{"compound": "K2ZnCl2Br2", "space_group": "I4/mmm", "method": "PET-OMat-S (machine-learned potential)", "shear modulus (VRH average) [GPa]": 7.74, "Young's modulus E in the Hill approximation [GPa]": 20.26, "elastic constant C11 [GPa]": 30.63, "elastic constant C12 [GPa]": 9.44, "elastic constant C13 [GPa]": 12.09, "elastic constant C33 [GPa]": 31.18}
{"compound": "MgTaPd6", "space_group": "P4/mmm", "method": "PET-OMAD-S (machine-learned potential)", "shear modulus (VRH average) [GPa]": 78.69, "Young's modulus E in the Hill approximation [GPa]": 204.9, "elastic constant C11 [GPa]": 252.9, "elastic constant C12 [GPa]": 137.1, "elastic constant C13 [GPa]": 136.3, "elastic constant C33 [GPa]": 229.9}
{"compound": "BaPdO3", "space_group": "P63mc", "method": "PBEsol+U", "shear modulus (VRH average) [GPa]": 28.10, "Young's modulus E in the Hill approximation [GPa]": 74.26, "elastic constant C11 [GPa]": 118.9, "elastic constant C12 [GPa]": 42.68, "elastic constant C13 [GPa]": 27.71, "elastic constant C33 [GPa]": 199.3}
{"compound": "CuFe2Se4", "space_group": "C2/m", "method": "r2SCAN", "remark": "doubtful", "shear modulus (VRH average) [GPa]": 19.05, "Young's modulus E in the Hill approximation [GPa]": 49.49, "νH": 0.299, "vL (polycrystal) [km s⁻¹]": 3.230, "polycrystalline transverse sound velocity [km s⁻¹]": 1.730, "Debye temperature from elastic constants [K]": 218.3}
{"compound": "TaIr", "space_group": "P4/mmm", "method": "PET-OMat-S (machine-learned potential)", "shear modulus (VRH average) [GPa]": 99.83, "Young's modulus E in the Hill approximation [GPa]": 265.6, "elastic constant C11 [GPa]": 408.1, "elastic constant C12 [GPa]": 171.7, "elastic constant C13 [GPa]": 187.6, "elastic constant C33 [GPa]": 441.2}
{"compound": "Ti2GaO", "space_group": "R3m", "method": "MACE-MPA-0 (machine-learned potential)", "shear modulus (VRH average) [GPa]": 68.13, "Young's modulus E in the Hill approximation [GPa]": 177.4, "elastic constant C11 [GPa]": 205.2, "elastic constant C12 [GPa]": 91.44, "elastic constant C13 [GPa]": 122.5, "elastic constant C33 [GPa]": 294.1}
{"compound": "Ga4NP2Sb", "space_group": "Pmm2", "method": "PET-MAD-S 1.6 (machine-learned potential)", "shear modulus (VRH average) [GPa]": 41.18, "Young's modulus E in the Hill approximation [GPa]": 106.2, "νH": 0.289, "empirical-model Hv [GPa]": 6.219, "vL (polycrystal) [km s⁻¹]": 5.231, "polycrystalline transverse sound velocity [km s⁻¹]": 2.849}
{"compound": "In2Al4N3P3", "space_group": "Cm", "method": "PET-MAD-S 1.6 (machine-learned potential)", "shear modulus (VRH average) [GPa]": 57.32, "Young's modulus E in the Hill approximation [GPa]": 147.1, "highest Γ-point phonon frequency of the simulation cell [cm^-1]": 725.7, "νH": 0.283, "empirical-model Hv [GPa]": 8.655, "vL (polycrystal) [km s⁻¹]": 6.919}
{"compound": "Ba2ZrS2Te2", "space_group": "I4/mmm", "method": "PBEsol", "shear modulus (VRH average) [GPa]": 23.91, "Young's modulus E in the Hill approximation [GPa]": 61.85, "elastic constant C11 [GPa]": 115.8, "elastic constant C12 [GPa]": 36.47, "elastic constant C13 [GPa]": 18.03, "elastic constant C33 [GPa]": 82.92}
{"compound": "CO2", "space_group": "P42/mnm", "system": "at 1.5 GPa", "method": "rVV10", "shear modulus (VRH average) [GPa]": 7.20, "Young's modulus E in the Hill approximation [GPa]": 19.28, "elastic constant C11 [GPa]": 22.27, "elastic constant C12 [GPa]": 18.79, "elastic constant C13 [GPa]": 17.28, "expt.": "CO2 (solid, Pa-3) at ambient pressure: Young's modulus = 13.12 GPa (80 K)"}
{"compound": "ordered In0.25Ga0.5Al0.25Sb", "space_group": "P-42m", "method": "optB88-vdW", "shear modulus (VRH average) [GPa]": 23.20, "Young's modulus E in the Hill approximation [GPa]": 58.64, "elastic constant C11 [GPa]": 63.28, "elastic constant C12 [GPa]": 30.02, "elastic constant C13 [GPa]": 30.42, "elastic constant C33 [GPa]": 63.87}
{"compound": "Mo6PtAl", "space_group": "Pm-3", "method": "PET-OMAD-S (machine-learned potential)", "shear modulus (VRH average) [GPa]": 128.5, "Young's modulus E in the Hill approximation [GPa]": 328.6, "elastic constant C11 [GPa]": 475.1, "elastic constant C12 [GPa]": 134.5, "elastic constant C44 [GPa]": 106.2, "νH": 0.279}
{"compound": "Sm2Ir3PdSi4", "space_group": "P-4m2", "method": "SevenNet-0 (machine-learned potential)", "shear modulus (VRH average) [GPa]": 28.45, "Young's modulus E in the Hill approximation [GPa]": 80.55, "elastic constant C11 [GPa]": 193.9, "elastic constant C12 [GPa]": 130.5, "elastic constant C13 [GPa]": 144.1, "elastic constant C33 [GPa]": 217.5}
{"compound": "W3Zn2CdGa6", "space_group": "Fmmm", "method": "PET-OMAD-S (machine-learned potential)", "shear modulus (VRH average) [GPa]": 74.23, "Young's modulus E in the Hill approximation [GPa]": 191.7, "νH": 0.291, "vL (polycrystal) [km s⁻¹]": 4.736, "polycrystalline transverse sound velocity [km s⁻¹]": 2.571, "Debye temperature from elastic constants [K]": 346.7}
{"compound": "WMn2InB4", "space_group": "Pmmm", "method": "PBEsol", "shear modulus (VRH average) [GPa]": 93.02, "Young's modulus E in the Hill approximation [GPa]": 243.7, "νH": 0.310, "vL (polycrystal) [km s⁻¹]": 5.934, "polycrystalline transverse sound velocity [km s⁻¹]": 3.114, "Debye temperature from elastic constants [K]": 484.9}
{"compound": "Sn2GeSiO8", "space_group": "Cmm2", "method": "PET-OMAD-S (machine-learned potential)", "shear modulus (VRH average) [GPa]": 113.3, "Young's modulus E in the Hill approximation [GPa]": 288.8, "νH": 0.274, "vL (polycrystal) [km s⁻¹]": 7.631, "polycrystalline transverse sound velocity [km s⁻¹]": 4.256, "Debye temperature from elastic constants [K]": 648.2}
{"compound": "Sc6InAgZn4", "space_group": "I4/mmm", "method": "MACE-MPA-0 (machine-learned potential)", "shear modulus (VRH average) [GPa]": 37.27, "Young's modulus E in the Hill approximation [GPa]": 93.60, "elastic constant C11 [GPa]": 130.7, "elastic constant C12 [GPa]": 8.39, "elastic constant C13 [GPa]": 52.76, "elastic constant C33 [GPa]": 85.35}
{"compound": "ordered Cd0.75Zn0.25S0.5Te0.5", "space_group": "R3m", "method": "Stillinger-Weber (force field)", "shear modulus (VRH average) [GPa]": 27.41, "Young's modulus E in the Hill approximation [GPa]": 70.30, "elastic constant C11 [GPa]": 88.95, "elastic constant C12 [GPa]": 33.89, "elastic constant C13 [GPa]": 34.29, "elastic constant C33 [GPa]": 102.7}
{"compound": "stannite CuZn2InS4", "method": "PET-OMat-S (machine-learned potential)", "shear modulus (VRH average) [GPa]": 29.88, "Young's modulus E in the Hill approximation [GPa]": 78.11, "elastic constant C11 [GPa]": 91.24, "elastic constant C12 [GPa]": 55.33, "elastic constant C13 [GPa]": 55.63, "elastic constant C33 [GPa]": 91.53}